1. Zn$_{3}$CdSSe$_{2}$Te in Cm, monoclinic: PBEsol volume of the conventional unit cell (16 atoms) 387.3 Å³
2. Zr$_{3}$WN$_{6}$ in Iba2, orthorhombic: r2SCANh volume of the conventional unit cell 1010 Å³, number of atoms in the cell 80, volume per atom 12.62 Å³
3. BaSrTiSnO$_{6}$ in I$\bar{4}$, tetragonal: rigid-ion Morse (force field) (remark: doubtful) volume of the conventional unit cell (20 atoms) 261.6 Å³, volume per atom 13.08 Å³
4. pyrite-type RuSe$_{2}$: SevenNet-l3i5 (machine-learned potential) volume of the conventional unit cell 216.7 Å³, number of atoms in the cell 12
5. KNaGeAs$_{2}$ in Ima2, orthorhombic: PBE volume of the conventional unit cell (Z = 4) 583.5 Å³
6. MgZn$_{2}$Sn$_{2}$Se$_{5}$ in R3m, rhombohedral: PBEsol volume of the conventional unit cell (hexagonal axes, 30 atoms) 653.9 Å³, volume per atom 21.80 Å³
7. CdHgZn$_{2}$Te$_{4}$ in R3m, rhombohedral: PBEsol volume of the conventional unit cell (hexagonal axes, 24 atoms) 745.6 Å³
8. MoIr in P$\bar{3}$m1, trigonal: SevenNet-0 (machine-learned potential) volume of the conventional unit cell 61.00 Å³, number of formula units Z 2, volume per atom 15.25 Å³
9. Cd2HgZnSe4 in P-4m2: Stillinger-Weber (force field) volume of the conventional unit cell 211.8 Å³, number of formula units Z 1
10. Mg2Pd2In in Fdd2: r2SCAN volume of the conventional unit cell (Z = 8) 716.8 Å³
11. Ga$_{4}$AlAsSb$_{4}$ in Cm, monoclinic: PET-MAD-S 1.6 (machine-learned potential) volume of the conventional unit cell 554.6 Å³, number of formula units Z 2
12. CaF2-type CoSi$_{2}$: LDA volume of the conventional unit cell (12 atoms) 147.7 Å³
13. Ba$_{3}$N$_{2}$ in R$\bar{3}$c, rhombohedral: optB88-vdW volume of the conventional unit cell (hexagonal axes) 833.6 Å³, number of atoms in the cell 30
14. Mg$_{2}$CdZnTe$_{4}$ in Pm, monoclinic: MACE-MPA-0 (machine-learned potential) volume of the conventional unit cell 271.9 Å³, number of atoms in the cell 8
15. Ag$_{2}$ZnSiTe$_{4}$ in I$\bar{4}$, tetragonal: PBEsol volume of the conventional unit cell 463.0 Å³, number of formula units Z 2, volume per atom 28.94 Å³
16. Na$_{2}$TeI$_{2}$Cl$_{4}$ in C2/m, monoclinic: r2SCAN+rVV10 volume of the conventional unit cell 527.0 Å³, number of atoms in the cell 18, volume per atom 29.28 Å³